| Crystal | Space group | Method | Result |
|---|---|---|---|
| Y2CoTi2N5 | Cm | r2SCAN | unit cell volume (Z = 4) 454.8 Å³ |
| PdAgSb4 | P2_1/c | r2SCAN | unit cell volume (12 atoms) 293.6 Å³; volume per atom 24.47 Å³ |
| Rb3BO3 | P21/c | r2SCAN | unit cell volume 537.9 Å³; number of atoms in the cell 28; volume per atom 19.21 Å³ |
| strontium nitride fluoride (Sr2NF) | R-3m | PBEsol | unit cell volume (hexagonal axes) 221.3 Å³; number of formula units Z 3 |
| germanium carbide (GeC) | R-3m | PBE | unit cell volume (hexagonal axes, Z = 6) 153.6 Å³; volume per atom 12.80 Å³ |
| InGaAl2O6 | Cm | MACE-MPA-0 (machine-learned potential) | unit cell volume (20 atoms) 231.1 Å³ |
| Fe3Pt2 | I4/mmm | r2SCAN | unit cell volume (10 atoms) 136.4 Å³ |
| Bi4(TeO3)4ICl3 | P1 | HSE06 | unit cell volume 503.5 Å³; number of atoms in the cell 24 |